Computed values

tetragonal Al₂ZnGeN₄ (space group I4̄2m, No. 121), temperature: 300; Boltzmann equation in r2SCAN; isotropic average of the lattice thermal conductivity tensor at room temperature (Boltzmann transport, r2SCAN meta-GGA): 79.07 W m-1 K-1; smallest principal value of the lattice thermal conductivity tensor at room temperature calculated with the r²SCAN functional: 74.6 W m-1 K-1; ratio of maximum to minimum directional lattice thermal conductivity at room temperature from the Boltzmann transport equation with the r2SCAN functional: 1.09; r2SCAN BTE mode-averaged phonon linewidth normalized by frequency at room temperature: 0.43 %; ratio of coherence conductivity κc to total lattice thermal conductivity κL at room temperature (BTE with the r2SCAN functional): 0.23 %